DFT results

At the DFT (PBE) level, Ti2PBr (space group P-6m2, No. 187) shows a unit-cell volume (Z = 1) of 68.40 Å³.
At the DFT (r2SCAN) level, CuRe4Ti5 (space group P4/mmm, No. 123) shows a unit cell volume of 149.0 Å³, a number of formula units Z of 1 and a volume per atom of 14.90 Å³.
At the r2SCAN+SOC level, PtPd6Au (space group Fm-3m) shows a unit cell volume of 487.4 Å³ and a number of formula units Z of 4.
According to DFT (PBEsol), SnInNb4Hf4 (space group Cmmm, No. 65) has a unit cell volume (Z = 2) of 392.9 Å³ and a volume per atom of 19.65 Å³.
According to DFT (PBE), CTi2O6 (space group C222, No. 21) has a unit cell volume of 277.5 Å³ and a number of formula units Z of 2.
According to MACE-MPA-0 (machine-learned potential), SnTi2O6 (space group C222, No. 21) has a cell volume of 385.7 Å³ and a number of atoms in the cell of 18.
At the DFT (r2SCAN) level, Al2CuCo (space group Fm-3m, No. 225) shows a unit cell volume of 194.7 Å³, a number of formula units Z of 4 and a volume per atom of 12.17 Å³.
According to SevenNet-0 (machine-learned potential), SnSiO4 (space group P-421m) has a cell volume of 122.1 Å³ and a number of atoms in the cell of 12.
According to PET-OMat-S (machine-learned potential), Cu5W (space group P6_322, No. 182) has a cell volume of 152.3 Å³ and a number of formula units Z of 2.
According to r2SCAN+rVV10, Ge2Sb2S5 (space group P-3m1, No. 164) has a volume of the unit cell (Z = 1) of 199.6 Å³.
At the WC level, blue gold (In2Au) shows a conventional cell volume of 280.2 Å³, a number of atoms in the cell of 12 and a volume per atom of 23.35 Å³.
At the DFT (PBEsol) level, Hf5Pt4Au (space group P4/mmm) shows a unit cell volume of 180.8 Å³ and a number of formula units Z of 1.